Calculated properties

According to r2SCAN+rVV10, Cs3KCdCl6 [R-3c] has a Cd–Cl nearest-neighbor distance of 2.66 Å, a K–Cl nearest-neighbor distance of 3.09 Å and a Cs–Cl nearest-neighbor distance of 3.45 Å.